Hg1 Mg4 S5 (C2/m) by r2SCAN+rVV10 → energy above the convex hull of competing phases 36 meV per atom